| compound | symmetry | theory | DOS near E_F (about ±0.4 eV) [states/eV per atom] |
|---|---|---|---|
| HfTa3Si2 | #42 | DFT (PBEsol) | 0.559 |